Simulation summary

CaIrO3 (Cmcm) by B3LYP → unit cell volume 232.6 Å³, number of formula units Z 4